Simulation summary

SnGe4O9 [#5]
functional: hybrid DFT (HSE06)
theoretical least direct gap: 4.79 eV
theoretical band gap with spin-orbit coupling: 4.63 eV

CsBaPuCl6 [#163]
functional: r2SCAN+U
theoretical least direct gap: 2.05 eV
theoretical band gap with spin-orbit coupling: 1.90 eV